First-principles data

The (001) surface of Y2PtSi (space group P21/m) (21.9 Å film) was studied in HSEsol+SOC, where its calculated band gap equals 0.00 eV.

Pd2PtGe (space group P4/mmm) was studied in r²SCAN, where its calculated band gap equals 0.00 eV.